Crystal & Space group & Theory & Result \\
\hline
LaBiTe3 & R-3m & r2SCAN+rVV10 & unit cell volume (hexagonal axes, 30 atoms) 1119 Å³ \\
Y$_3$Sb$_5$O$_{12}$ & I$\bar{4}$3m & r²SCAN & volume of the conventional unit cell (Z = 4) 1255 Å³ \\
CrWO$_4$ & P$\bar{1}$ & MACE-MPA-0 (machine-learned potential) & unit cell volume 134.0 Å³; number of formula units Z 2; volume per atom 11.16 Å³ \\
Sc$_4$Mg$_3$Ru & P4/mmm & r²SCAN & unit-cell volume (8 atoms) 174.2 Å³ \\
Mo$_5$N$_6$ & P6$_3$/mcm & r²SCAN & unit-cell volume 229.2 Å³; number of atoms in the cell 22 \\
rhombohedral lanthanum gallate & R$\bar{3}$c & HSE06 & cell volume V (hexagonal axes) 353.2 Å³; number of atoms in the cell 30 \\
Co$_4$Si & P$\bar{3}$m1 & r²SCAN & unit cell volume (Z = 1) 59.10 Å³ \\
Ta4NbW3Ir2 & Amm2 & MACE-MPA-0 (machine-learned potential) & unit cell volume (20 atoms) 333.5 Å³ \\
Y$_4$Co$_3$ & P$\bar{3}$ & r²SCAN & unit-cell volume (21 atoms) 462.6 Å³ \\
Ga$_2$PSb & R3m & vdW-DF-cx & cell volume V (hexagonal axes) 584.7 Å³; number of atoms in the cell 24 \\
BeCu$_2$SnTe$_4$ & I$\bar{4}$2m & optB86b-vdW & unit cell volume 434.4 Å³; number of formula units Z 2 \\
PtTe2 & Pa-3 & r²SCAN & unit cell volume (12 atoms) 294.3 Å³ \\
V$_4$Si$_2$CN & P$\bar{3}$m1 & LDA & volume of the unit cell 86.41 Å³; number of atoms in the cell 8 \\
GeMoSi$_2$Te$_3$O$_2$F$_{16}$ & C2 & r2SCAN+D4 & cell volume V 1482 Å³; number of formula units Z 4 \\
YCr2As3 & P63/mmc & r2SCAN+rVV10 & unit cell volume 454.1 Å³; number of atoms in the cell 24; volume per atom 18.92 Å³ \\
Mg$_6$ZnAl & P$\bar{6}$m2 & r²SCAN & unit-cell volume (8 atoms) 161.1 Å³; volume per atom 20.14 Å³ \\
BaAu$_5$ & P6/mmm & GGA-PBEsol & conventional cell volume (Z = 1) 128.5 Å³ \\
Cu2VO3(PO4) & Cm & r²SCAN & cell volume V 264.2 Å³; number of atoms in the cell 22 \\
Sr$_2$HfTaO$_6$ & C2/m & LDA & conventional cell volume 256.6 Å³; number of atoms in the cell 20; volume per atom 12.83 Å³ \\
CaCr$_2$HfO$_6$ & R3 & r2SCAN+U & unit cell volume (hexagonal axes, 30 atoms) 332.4 Å³ \\
fluorite CdF2 & Fm-3m & r2SCAN+D4 & conventional cell volume 155.3 Å³; number of atoms in the cell 12 \\
LiDy$_4$FeCd$_2$ & R$\bar{3}$m & GGA-PBEsol & cell volume V (hexagonal axes) 564.1 Å³; number of formula units Z 3 \\
SiSn & Pm$\bar{3}$m & GGA-PBE & volume of the unit cell 43.08 Å³; number of formula units Z 1; volume per atom 21.54 Å³ \\
Rb2Pb2H5Br & P4/mmm & PET-MAD-S 1.6 (machine-learned potential) & cell volume (Z = 1) 236.2 Å³; volume per atom 23.62 Å³ \\
barium aluminum tantalate & Fm$\bar{3}$m & r²SCAN & cell volume V (40 atoms) 507.0 Å³ \\
SrAuZn & Pnma & SOGGA & unit cell volume (Z = 4) 271.2 Å³ \\
Ca$_2$Si$_3$O$_8$ & P2$_1$/c & HSE06 & unit cell volume (52 atoms) 727.5 Å³ \\
cubic perovskite cesium cadmium bromide & Pm$\bar{3}$m & LDA & unit cell volume 159.8 Å³; number of formula units Z 1; volume per atom 31.95 Å³ \\
ScIn3N4 & P-43m & HSE06 & unit-cell volume 121.5 Å³; number of atoms in the cell 8 \\
Ag$_3$Sn & Imm2 & MACE-MPA-0 (machine-learned potential) & cell volume V 157.9 Å³; number of formula units Z 2; volume per atom 19.73 Å³ \\
Ba2TiSnS6 & Fm-3m & HSE06 & volume of the unit cell (Z = 4) 943.0 Å³; volume per atom 23.58 Å³ \\
Rb2NaRhBr6 & P-3m1 & r2SCAN+rVV10 & unit cell volume 313.2 Å³; number of atoms in the cell 10 \\